First-principles data

formula, symmetry, system, theory, remark, result
EuOs2P2, I4/mmm, -, r2SCAN, -, rms atomic displacement of europium per Cartesian direction at 0 K 0.038 angstrom; rms atomic displacement of osmium per Cartesian direction at 0 K 0.030 angstrom; rms atomic displacement of phosphorus per Cartesian direction at 0 K 0.045 angstrom
trirutile magnesium tantalate, -, Ti-for-Ta substitution (Ti_Ta), r²SCAN with HSE06 band edges, further charges may be stable, unpaired electron number in the q = 0 state 1; unpaired electron number in the q = -1 state 0.00; unpaired electron number in the q = -2 state 1
CuGaTeS, Cc, -, r2SCAN, -, heat of formation -0.49 eV/atom
Ca3Ni2Zn9, Immm, -, r2SCAN, -, electronic DOS at the Fermi energy 0.44 per eV per atom
monoclinic SiAs, C2/m, "Te on As's site, site 4i at 0.04 0 0.32, in the growth that favours it most", r²SCAN+rVV10 with HSE06 band edges, -, energy of formation for net charge +1 with the electron chemical potential at the VBM 0.05 eV; energy of formation for net charge -1 with the electron chemical potential at the VBM 2.43 eV
samarium(III) bromide, Cmcm, for T = 300 K, r²SCAN+rVV10, -, third-order force as a percentage of the second-order force for classical thermal displacements 18; percentage share of four-phonon interactions in the scattering of heat-conducting phonons 7; off-diagonal contribution to lattice thermal conductivity in percent 5
LaCu3Si, Cmcm, -, r2SCAN, -, electronic DOS at the Fermi energy 0.45 per eV per atom
SrAlIO6, P-31c, for T = 300 K, r2SCAN, -, a-axis lattice thermal conductivity of a single 100 nm grain 7.2 W/mK; b-axis κ_ph within one 100 nm crystallite 7.2 W/mK; intragrain lattice thermal conductivity along c for a grain size of 100 nm 3.4 W/mK
Ba2Bi2O5, Ima2, (001) in-plane biaxial strain of -3%, PET-OMat-S (machine-learned potential), -, volume 19.6 Å³/atom
monoclinic hafnia, -, Lu-for-Hf substitution adjacent to a Ba-for-Hf substitution (Lu_Hf–Ba_Hf), HSE06, the host may rearrange around Ba_Hf–Lu_Hf(0); the host may rearrange around Ba_Hf–Lu_Hf(-1), acceptor ionization energy (0/−1) 0.84 eV; trap depth E_c − E_t (0/−1) 4.85 eV
CrAs, P63/mmc, -, r2SCAN, -, As quadrupolar coupling constant C_Q (absolute value) 24.2 MHz; max. NQR freq. (As) 12.1 MHz
Na3LaPa2Te6, C2/m, -, r²SCAN+rVV10, -, max. atomic-sphere spin moment m_s 1.46 μB